Rb5PdPoO2 (P4/mmm) / r2SCAN+rVV10 / conduction-band effective mass: 40.00 m0
tetragonal rubidium strontium neptunium oxide Rb2SrNp2O7 (I4/mmm) / DFT (r2SCAN) / energy above the convex hull: 52 meV/atom / E_coh per atom: 5.62 eV atom⁻¹ / density: 6.65 g/cc / SOC-corrected formation energy: -2.977 eV atom⁻¹
pyrochlore La2Hf2O7, interstitial lanthanum / r2SCAN with HSE06 band edges (remark: further charges may be stable) / (3+/2+) triple donor level above the valence band: 4.62 eV / (3+/2+) triple donor level below the conduction band: 1.36 eV
Sc6TcTl2 (P-62m) / DFT (r2SCAN) / EFG V_zz (Tc): 6.76 ×10²¹ V/m² / asymmetry parameter of the electric field gradient at Tc: 0.00 / abs(C_Q) for Tc: 21.1 MHz / highest zero-field quadrupole resonance frequency of the Tc nuclei: 3.51 MHz / EFG V_zz (Tl): 42.7 ×10²¹ V/m² / asymmetry parameter of the electric field gradient at Tl: 0.00
rhombohedral calcium aluminum zirconium oxide CaAl2ZrO6 (R3) / MACE-MPA-0+D3(BJ) (machine-learned potential) / C44: 87.59 GPa / Hill-averaged Poisson ratio: 0.244 / longitudinal wave velocity of the polycrystalline aggregate: 7.861 km s⁻¹ / v_t (polycrystal): 4.577 km s⁻¹ / elastic Debye temperature θ_D: 696.6 K
WMoSSe3 (C2/m) / GFN1-xTB (tight binding) / calculated minimum direct band gap: 1.706 eV
monoclinic MnAu8Zn2 intermetallic (C2/m) / DFT (r2SCAN) / V/N: 16.7 Å^3/atom
orthorhombic thallium indium bromide TlIn4Br5 (Immm) / DFT (PBEsol) (remark: doubtful) / conduction-band effective mass: 0.24 m0
ZnTe (F-43m), Zn on Te's site, in the growth that favours it most / r2SCAN+rVV10 with HSE06 band edges / formation energy with the Fermi level at midgap: 2.67 eV
monoclinic lead tin sulfide Pb5SnS6 (P2/m), at 4.5 gigapascals / DFT (r2SCAN) / a: 7.126 Å / unit-cell parameter b: 4.113 Å / c-axis lattice parameter: 10.07 Å / density: 7.579 g/cc / average nearest-neighbor distance ⟨d_NN⟩: 2.892 Å / minimum first-shell coordination distance d_min of S: 2.862 Å
orthorhombic barium yttrium iron oxide Ba4Y2Fe2O11 (Pmc2_1) / r2SCAN+U / bulk modulus B_0: 101 GPa
triclinic C16H12O3 (P-1) / r2SCAN+rVV10 / average C Bader charge: 0.17 e / average H Bader charge: 0.07 e / average O Bader charge: -1.15 e
rhombohedral actinium niobium chloride AcNb6Cl18 (R-3) / r2SCAN+rVV10 / local magnetic moment on Nb: 0.07 μB
Mg3Au4Zn7 (C2/m) / DFT (r2SCAN) / interband imaginary permittivity ε″ at 3 eV: 11 / interband imaginary permittivity ε″ at 5 eV: 3.4
hexagonal CaCu4Al6 intermetallic (P-6m2) / DFT (r2SCAN) / shear modulus: 50.8 GPa / Young's modulus (Y): 130 GPa / Poisson's ratio σ: 0.28 / density: 4.44 g/cc / B: 99.8 GPa / universal elastic anisotropy index: 0.46
Ag2O3 (Fdd2), -1.5% uniaxial strain along [001] / DFT (r2SCAN) / wavenumber of the lowest-lying optical phonon at the Brillouin zone centre (negative if imaginary): 107.4 cm⁻¹